formula, symmetry, functional, result
BaCoGe3, "I4mm, No. 107", r2SCAN, energy above hull 120 meV/atom; cohesive energy 3.98 eV/atom; states at Fermi level 0.38 per eV per atom; unenhanced Sommerfeld coefficient 4.50 mJ/(mol K²); density 6.82 g/cm³
BiIrMg3, "Pmma, No. 51", r2SCAN, energy above hull 98 meV/atom; cohesive energy 3.16 eV/atom; states at Fermi level 0.28 per eV per atom; unenhanced Sommerfeld coefficient 3.35 mJ/(mol K²); density 7.26 g/cm³; formation energy with spin-orbit coupling -0.232 eV/atom